{"formula": "D03 Co₃Fe", "xc": "DFT-r2SCAN", "C_V at 50 K [J/(mol K)]": 12.4, "C_V at 100 K [J/(mol K)]": 49.2, "C_V at 200 K [J/(mol K)]": 82.0, "C_V at 298 K [J/(mol K)]": 91.2, "C_V at 600 K [J/(mol K)]": 97.6, "C_V at 1000 K [J/(mol K)]": 98.8}